Calculated properties

According to HSE06, Ni$_{7}$Al intermetallic in I4/mmm, no. 139 (-0.75% biaxial strain in the (100) plane) (remark: doubtful) has a volume of 11.0 Å³ per atom. According to r²SCAN, ZrVB$_{4}$ (zirconium vanadium boride) in Immm, no. 71 has a volume of 9.1 Å³ per atom. At the r²SCAN with HSE06 band edges level, cobalt at the copper position (CoCu) in Cu$_{2}$CdGeSe$_{2}$S$_{2}$ in C2, no. 5 (in the growth that favours it most) (remark: further charges may be stable) shows a formation energy with Fermi level at valence band top (charge +1) of -0.06 eV, a formation energy with Fermi level at valence band top (charge 0) of 0.84 eV and a formation energy with Fermi level at valence band top (charge -1) of 2.87 eV. According to r²SCAN+rVV10, SrAgBi intermetallic in P6$_{3}$/mmc, no. 194 has a mean Bader basin volume (Sr) of 20.8 Å³, a mean Bader basin volume (Ag) of 27.0 Å³ and a mean Bader basin volume (Bi) of 40.9 Å³.